First-principles data

## VPS₃ [#148], element: V
PBEsol+U+V (U and V by linear response) results
band gap by PBEsol+U+V: 2.88 eV

## Ca2FeO4 [Pbca], element: Fe
PBEsol+U+V (U and V by linear response) results
band gap by PBEsol+U+V: 0.74 eV